ScNi2In2 (P4/nmm) by r²SCAN → wavelength (dip in reflectance) 410 nm, reflectance (dip in reflectance) 51 %
Si3 Y1 (I4/mmm, no. 139) by r²SCAN → wavelength (dip in reflectance) 490 nm, reflectance (dip in reflectance) 60 %
B1 Ru6 Ta2 (Fm-3m, no. 225) by r²SCAN → wavelength (dip in reflectance) 700 nm, reflectance (dip in reflectance) 50 %
Al3 Co2 Si1 (Fd-3m, no. 227) by r²SCAN → wavelength (dip in reflectance) 420 nm, reflectance (dip in reflectance) 40 %
Co1 Ga1 La2 Sb1 (P4/mmm, no. 123) by r2SCAN+rVV10 → wavelength (dip in reflectance) 440 nm, reflectance (dip in reflectance) 46 %
BaSr2Al9 (R-3m) by r²SCAN → wavelength (dip in reflectance) 410 nm, reflectance (dip in reflectance) 62 %
TiCuZnIn (Pmmm) by r²SCAN → wavelength (dip in reflectance) 530 nm, reflectance (dip in reflectance) 38 %
Ge2 Li1 Pt1 Y1 (I-4m2, no. 119) by r²SCAN → wavelength (dip in reflectance) 630 nm, reflectance (dip in reflectance) 42 %
Al1 Ba2 Ga4 Zn3 (P-4m2, no. 115) by r²SCAN → wavelength (dip in reflectance) 720 nm, reflectance (dip in reflectance) 51 %
Ni8PdS8 (Fm-3m) by r²SCAN → wavelength (dip in reflectance) 650 nm, reflectance (dip in reflectance) 47 %
Al2 In1 Mg9 (P4/mmm, no. 123) by r²SCAN → wavelength (dip in reflectance) 630 nm, reflectance (dip in reflectance) 82 %
ordered SrGa1.5Al0.5 (P-6m2, no. 187) by r²SCAN → wavelength (dip in reflectance) 510 nm, reflectance (dip in reflectance) 29 %
In2 Ir1 Y1 (Cmcm, no. 63) by r²SCAN → wavelength (dip in reflectance) 490 nm, reflectance (dip in reflectance) 48 %
Ba2GeSbAs (P21/m) by r2SCAN+rVV10 → wavelength (dip in reflectance) 620 nm, reflectance (dip in reflectance) 32 %
Cu1 Ge1 Se4 Zn2 (I-42m, no. 121) by r²SCAN → wavelength (dip in reflectance) 560 nm, reflectance (dip in reflectance) 21 %
Au2 In8 Rh3 (Cmmm, no. 65) by r²SCAN → wavelength (dip in reflectance) 510 nm, reflectance (dip in reflectance) 48 %